First-principles data

| formula | space group | method | result |
|---|---|---|---|
| TaNS | R-3m | r²SCAN+D3(BJ) | energy of formation -1.29 eV/atom |
| MgRb2BrCl3 | Immm, orthorhombic | r²SCAN+rVV10 shifted to the HSE06 gap | refractive index at long wavelengths 1.64; electronic permittivity 2.68; refractive index at 589 nm 1.66; birefringence at long wavelengths 0.013; birefringence at 589 nm 0.014; Abbe number 47 |
| AgGd5S8 | I-4, tetragonal | r²SCAN shifted to the HSE06 gap | refractive index at 589 nm (across c) 2.93; refractive index at 589 nm (along c) 2.90 |
| Ga2CoSr | Cmcm, orthorhombic | r2SCAN | nearest neighbours (Co–Ga) 2.48 Å; nearest neighbours (Sr–Co) 3.16 Å |